Simulation summary

| Crystal | Symmetry | Functional | Remark | Result |
|---|---|---|---|---|
| Ga$_5$P$_4$Sb | I$\bar{4}$m2 | DFT (PBEsol) | - | unit-cell volume 432.4 Å³; number of formula units Z 2 |
| InAl$_4$P$_4$As | I$\bar{4}$ | PET-OMAD-S+D3(BJ) (machine-learned potential) | - | unit-cell volume 424.6 Å³; number of formula units Z 2; volume per atom 21.23 Å³ |
| ScHfZr$_6$ | Amm2 | r2SCAN meta-GGA | - | unit-cell volume (16 atoms) 374.2 Å³ |
| Ba2IrO6Zn | Fm-3m | HSE06 hybrid DFT | not the ground state | unit-cell volume 528.9 Å³; number of atoms in the cell 40 |
| ZrHf$_2$S$_2$Se$_4$ | P$\bar{3}$m1 | r2SCAN+rVV10 | - | unit-cell volume (Z = 1) 219.5 Å³ |
| La$_8$Al$_2$Ge | C2/m | r2SCAN meta-GGA | - | unit-cell volume 687.6 Å³; number of atoms in the cell 22 |
| Ba2Pd6InAs | R-3m | r2SCAN meta-GGA | - | unit-cell volume (hexagonal axes) 695.4 Å³; number of formula units Z 3; volume per atom 23.18 Å³ |
| ZrGeC2 | P3m1 | r2SCAN meta-GGA | - | unit-cell volume 57.38 Å³; number of formula units Z 1 |
| VWPt2 | Cmmm | rMS-RPBEl | - | unit-cell volume (Z = 2) 116.4 Å³; volume per atom 14.55 Å³ |
| LaCoGe$_3$ | I4mm | MACE-MPA-0 (machine-learned potential) | - | unit-cell volume (Z = 2) 189.1 Å³ |
| ordered TiW$_{1.5}$Mo$_{2.5}$Re$_2$ | P4/mmm | DFT (PBEsol) | - | unit-cell volume 211.8 Å³; number of atoms in the cell 14 |
| ScI$_3$ | R$\bar{3}$ | r2SCAN+D3(BJ) | - | unit-cell volume (hexagonal axes, Z = 6) 918.4 Å³; volume per atom 38.27 Å³ |
| stishovite (SiO$_2$) | P4$_2$/mnm | DFT-LDA | - | unit-cell volume 46.32 Å³; number of formula units Z 2; volume per atom 7.720 Å³ |
| PdCoB2 | Pmn21 | PET-OMat-S (machine-learned potential) | - | unit-cell volume (Z = 2) 73.38 Å³ |
| Ni$_4$MnGe$_3$O$_{12}$ | R$\bar{3}$ | r2SCAN+U | - | unit-cell volume (hexagonal axes, 120 atoms) 1152 Å³; volume per atom 9.600 Å³ |
| Cd3ZnS4 | P-43m | r2SCAN meta-GGA | - | unit-cell volume 189.7 Å³; number of atoms in the cell 8 |